DFT results

HISS run on Mn₂C (space group P6₃/mmc, No. 194), on the lattice of Mn2N finished: density of states within about 0.2 eV of the Fermi level = 0.352 states/eV per atom, shear modulus (Hill average) = 197.1 GPa, Young's modulus (Hill average) = 482.4 GPa, elastic constant C11 = 510.5 GPa, elastic constant C12 = 161.1 GPa, elastic constant C13 = 134.2 GPa